Computed values

1. Hg8S6SeTe (space group R3m): r²SCAN min. optical phonon freq. at Γ (imag. as negative) 11.14 1/cm